Calculated properties

formula & space group & method & wavenumber of the lowest-lying optical phonon at the Brillouin zone centre (negative if imaginary) [cm⁻¹] & orientation-averaged linear thermal expansion coefficient α_L(300 K) [ppm/°C] & CTE perpendicular to c at 300 K [ppm/°C] & α_c at 300 K [ppm/°C] & mean Gruneisen parameter ⟨γ⟩ (300 K) & constant-pressure heat capacity at 300 K [J/(mol K)] \\
\hline
HfTeH₂ & R3m, No. 160 & r²SCAN & 136.5 & 9.657 & 11.12 & 6.731 & 1.525 & 61.72 \\